Computed values

Compound  Space group  Functional  Remark  Formation energy [eV/atom]
LuRuSn  P4/nmm  GGA-PBEsol  -  -0.54
EuPd2Si2  P4/nmm  HSE  -  -0.83
Ti3MoAl2  P-3m1  revTPSS  doubtful: it includes the strain energy of another functional's geometry  -0.39
ordered Mg0.25Zn0.75Te  P-4m2  GGA-PBEsol  -  -0.49